{"compound": "Ni3Al2Si", "space_group": "P4/mmm", "method": "SevenNet-0 (machine-learned potential)", "remark": "without LO-TO splitting", "top zone-centre optical mode [cm⁻¹]": 313}
{"compound": "Si₄GeSn₃", "space_group": "P2", "system": "uniaxial [001] strain of +2.4%", "method": "DFT (PBEsol)", "remark": "without LO-TO splitting", "top zone-centre optical mode [cm⁻¹]": 410}
{"compound": "AlGa₂BSb₄", "space_group": "P3m1", "system": "+1% biaxial strain parallel to (0001)", "method": "r2SCAN meta-GGA", "remark": "without LO-TO splitting", "top zone-centre optical mode [cm⁻¹]": 523}
{"compound": "HgCd₂Mg₂Te₅", "space_group": "R3m", "system": "-3.6% biaxial strain parallel to (0001)", "method": "r2SCAN meta-GGA", "remark": "without LO-TO splitting", "top zone-centre optical mode [cm⁻¹]": 288}
{"compound": "lithium tetraselenophosphate", "space_group": "P4̄3m", "method": "DFT-LDA", "remark": "without LO-TO splitting", "top zone-centre optical mode [cm⁻¹]": 468}
{"compound": "SnGaPd", "space_group": "F4̄3m", "system": "with the lattice vectors of PdAlSn", "method": "r2SCAN meta-GGA", "remark": "without LO-TO splitting", "top zone-centre optical mode [cm⁻¹]": 173}
{"compound": "Pt₂Pd₃Mg", "space_group": "P3̄m1", "method": "r2SCAN meta-GGA", "remark": "without LO-TO splitting", "top zone-centre optical mode [cm⁻¹]": 261}
{"compound": "vanadium digermanide", "space_group": "I4/mmm", "system": "under +1.8% shear between [001] and [110]", "method": "r2SCAN meta-GGA", "remark": "without LO-TO splitting", "top zone-centre optical mode [cm⁻¹]": 247}